Calculated properties

According to DFT-r2SCAN, rhombohedral HgMg4S2Te3 in #160 has a volume of the conventional unit cell (hexagonal axes) of 881.9 Å³, a number of atoms in the cell of 30 and a volume per atom of 29.40 Å³.
According to r2SCAN+rVV10, rhombohedral YCl in #166 has a volume of the conventional unit cell (hexagonal axes, Z = 6) of 331.6 Å³.
According to DFT-r2SCAN, monoclinic Ti3O4F in #12 has a volume of the conventional unit cell (32 atoms) of 360.3 Å³.
At the DFT-PBEsol level, RhIn4 in P4/mmm shows a volume of the conventional unit cell of 118.7 Å³, a number of formula units Z of 1 and a volume per atom of 23.74 Å³.